Calculated properties

Ga5AlAs4Sb2 (P3m1) by CAM-B3LYP+SOC → volume 24.8 Å³ per atom
Nb2W3Mo3 (Immm) by r2SCAN meta-GGA → volume 16.3 Å³ per atom